Computed values

## orthorhombic YRhP (Pnma, #62)
DFT-PBE results
calculated density: 7.14 g/cm3
energy relative to the most stable decomposition products: 19 meV atom⁻¹
atomization energy per atom: 5.73 eV/atom
DOS at the Fermi level: 0.59 per eV per atom

## tetragonal NaPrTiO$_{4}$ (P4/nmm, #129)
DFT-r2SCAN results
calculated density: 5.03 g/cm3
energy relative to the most stable decomposition products: -6 meV atom⁻¹